First-principles data

| formula | space group | theory | remark | Pugh's ductility index (B/G) | longitudinal sound velocity [km/s] | transverse elastic wave velocity v_t [km/s] | average acoustic velocity [km/s] | Debye temperature θ_D [K] | glass limit of κ_lat [W/mK] |
|---|---|---|---|---|---|---|---|---|---|
| YCuSe2 | P3m1 | r²SCAN | - | 2.19 | 4.42 | 2.36 | 2.63 | 275 | 0.63 |
| Hf2MnCo | P4/mmm | r²SCAN | metallic, and in good metals electrons carry most of the heat | 1.99 | 4.61 | 2.53 | 2.82 | 336 | 0.86 |
| Y₂ScZn₃ | P3̄m1, trigonal | r²SCAN | metallic, and in good metals electrons carry most of the heat | 1.72 | 4.78 | 2.74 | 3.04 | 327 | 0.74 |
| V₆Ge₅ | Ibam, orthorhombic | r²SCAN | metallic, and in good metals electrons carry most of the heat | 1.29 | 5.96 | 3.68 | 4.06 | 498 | 1.3 |
| ZnH₂Se₂O₈ | P2₁/c, monoclinic | r²SCAN | - | 1.80 | 4.15 | 2.35 | 2.61 | 338 | 0.93 |
| Al₁₀Si₂O₁₉ | Cmc2₁, orthorhombic | r²SCAN | - | 1.96 | 9.46 | 5.21 | 5.81 | 783 | 2.3 |
| NaCaSiO₃(OH) | P2₁, monoclinic | r²SCAN | - | 1.82 | 7.38 | 4.15 | 4.62 | 608 | 1.7 |
| MoOCl3 | P21/c | r2SCAN+U+rVV10 | - | 2.07 | 2.77 | 1.50 | 1.68 | 176 | 0.40 |
| La₂InN₃ | C2/c, monoclinic | r²SCAN | - | 2.00 | 4.79 | 2.62 | 2.93 | 336 | 0.83 |
| Pb3TeO4I2 | Amm2 | r²SCAN | - | 1.91 | 3.10 | 1.72 | 1.92 | 201 | 0.45 |
| V₃RuRh₄ | Amm2, orthorhombic | r²SCAN | metallic, and in good metals electrons carry most of the heat | 2.27 | 6.29 | 3.31 | 3.71 | 464 | 1.3 |
| Y₃AlN | Cmcm, orthorhombic | r²SCAN | metallic, and in good metals electrons carry most of the heat | 1.46 | 5.84 | 3.49 | 3.87 | 410 | 0.91 |
| Mg2Zn3Si | R-3m | r²SCAN | metallic, and in good metals electrons carry most of the heat | 3.25 | 4.71 | 2.20 | 2.47 | 290 | 0.79 |
| Cu₂Ga₂TeSe₃ | C2, monoclinic | r²SCAN | - | 2.10 | 4.33 | 2.34 | 2.61 | 273 | 0.62 |
| C₄H₆CdClN₃O₃S | P1̄, triclinic | r2SCAN+rVV10 | - | 2.06 | 4.23 | 2.30 | 2.56 | 348 | 1.0 |
| copper(II) thiocyanate | P1̄, triclinic | r2SCAN+rVV10 | - | 2.00 | 3.85 | 2.11 | 2.35 | 274 | 0.69 |
| B20 osmium monosilicide | - | r²SCAN | - | 2.54 | 5.04 | 2.56 | 2.87 | 359 | 1.0 |
| NbPd | P4/mmm | r²SCAN | metallic, and in good metals electrons carry most of the heat | 2.84 | 5.41 | 2.65 | 2.97 | 351 | 0.93 |
| Ba₃Si₂P₄ | C2/c, monoclinic | r2SCAN+rVV10 | - | 1.74 | 4.64 | 2.65 | 2.95 | 288 | 0.60 |
| CaPt3Si2 | C2/m | r²SCAN | - | 2.53 | 4.62 | 2.35 | 2.63 | 306 | 0.79 |
| Ba5Sb3F | I4/mcm | r2SCAN+rVV10 | - | 1.55 | 3.25 | 1.92 | 2.12 | 188 | 0.35 |
| Ti₂VS₄ | C2/m, monoclinic | r²SCAN | - | 1.34 | 6.51 | 3.98 | 4.39 | 508 | 1.2 |
| Mg₄RhPtIn₂ | P6̄m2, hexagonal | r²SCAN | metallic, and in good metals electrons carry most of the heat | 3.03 | 4.31 | 2.06 | 2.32 | 257 | 0.65 |
| TiVCoAl | F-43m | r²SCAN | - | 1.48 | 7.20 | 4.29 | 4.75 | 593 | 1.5 |